Computed values

[HSE06+BSE] (001) tetragonal potassium tetrahydroborate surface, slab thickness = 6.5 Å: binding energy of the first direct exciton = 2.220 eV, energy of the lowest optically active exciton = 4.671 eV